Task: estimate the r²SCAN result for orthorhombic GaBi3Se2Te4 (space group #44).
Answer: unit-cell volume 620.2 Å³ and number of formula units Z 2

Q: What does r²SCAN give for MgY3C (space group Pm-3m)?
A: The unit-cell volume is 124.5 Å³ and the number of atoms in the cell is 5.

Task: estimate the EAM (force field) result for trigonal AgCu2 (space group #164).
Answer: unit-cell volume 42.18 Å³, number of atoms in the cell 3 and volume per atom 14.06 Å³

Task: estimate the r2SCANh result for orthorhombic Ta2NiS5 (space group #63).
Answer: unit-cell volume (32 atoms) 664.0 Å³

Q: What does PET-OMat-S+D3(BJ) (machine-learned potential) give for triclinic HfTiSnS6 (space group #1)?
A: The unit-cell volume is 188.7 Å³ and the number of formula units Z is 1.

Task: estimate the GGA-PBEsol result for In2HfSiO7 (space group Cm).
Answer: unit-cell volume 297.7 Å³, number of formula units Z 2 and volume per atom 13.53 Å³

Q: What does r2SCAN+rVV10 give for cubic Co3Al2Si3O12 (space group #230)?
A: The unit-cell volume (160 atoms) is 1485 Å³ and the volume per atom is 9.280 Å³.

Q: What does GGA-PBE give for cubic Gd2RhPd3Sn2 (space group #224)?
A: The unit-cell volume (16 atoms) is 315.2 Å³.

Task: estimate the rev-vdW-DF2 result for CsCdAuS2 (space group Cmme).
Answer: unit-cell volume (20 atoms) 558.8 Å³ and volume per atom 27.94 Å³

Q: What does PET-OMat-S (machine-learned potential) give for orthorhombic Fe6Co6NiPd (space group #38)?
A: The unit-cell volume is 328.7 Å³, the number of formula units Z is 2 and the volume per atom is 11.74 Å³.

Q: What does PET-OMAD-S+D3(BJ) (machine-learned potential) give for LiBa2AgAs2 (space group P-6m2)?
A: The unit-cell volume (Z = 1) is 151.4 Å³.

Q: What does r²SCAN give for trigonal La2Pd6B (space group #164)?
A: The unit-cell volume is 159.6 Å³ and the number of atoms in the cell is 9.

Task: estimate the LDA result for orthorhombic ordered Ba0.5Ca0.5Ag2Si2 (space group #65).
Answer: unit-cell volume (20 atoms) 386.9 Å³ and volume per atom 19.34 Å³

Task: estimate the r2SCAN+SOC result for V4GaSiC2 (space group P-6m2).
Answer: unit-cell volume 91.85 Å³ and number of formula units Z 1

Q: What does GGA-PBE give for orthorhombic ordered In0.5Al0.5P0.5As0.5 (space group #25)?
A: The unit-cell volume (4 atoms) is 100.3 Å³ and the volume per atom is 25.07 Å³.

Task: estimate the r²SCAN result for LaRh3In4 (space group Im-3m).
Answer: unit-cell volume (16 atoms) 320.2 Å³ and volume per atom 20.01 Å³

Task: estimate the PET-OMat-S (machine-learned potential) result for orthorhombic CoPt6Pd5 (space group #65).
Answer: unit-cell volume (24 atoms) 362.7 Å³

Task: estimate the GGA-PBE result for Tb2PdAl3 (space group R-3m).
Answer: unit-cell volume (hexagonal axes, 18 atoms) 356.9 Å³

Task: estimate the GGA-PBEsol result for monoclinic SnGeSe2 (space group #12) (remark: doubtful: it relaxed to a cell whose proportions differ from the given one's by over 8%).
Answer: unit-cell volume 190.0 Å³, number of formula units Z 2 and volume per atom 23.75 Å³

Task: estimate the PET-OMAD-S (machine-learned potential) result for MAX-phase Ti2GaC.
Answer: unit-cell volume 106.7 Å³ and number of formula units Z 2

Task: estimate the PET-OMAD-S (machine-learned potential) result for TaW2B4 (space group Immm).
Answer: unit-cell volume 136.5 Å³, number of atoms in the cell 14 and volume per atom 9.752 Å³

Task: estimate the r2SCAN+rVV10 result for tetragonal Rh8Cu (space group #139).
Answer: unit-cell volume 241.6 Å³ and number of atoms in the cell 18

Q: What does r2SCAN+U give for triclinic Cu2Mn3F10 (space group #2)?
A: The unit-cell volume (15 atoms) is 176.2 Å³ and the volume per atom is 11.75 Å³.

Task: estimate the HSE result for Ba2ZnAs2 (space group Ibam).
Answer: unit-cell volume (Z = 4) 615.0 Å³ and volume per atom 30.75 Å³